Simulation summary

formula  symmetry  theory  mean separation ⟨d⟩ between cobalt and its 12 closest neighbors [Å]
PtZnCo7  Imm2  PBEsol  2.506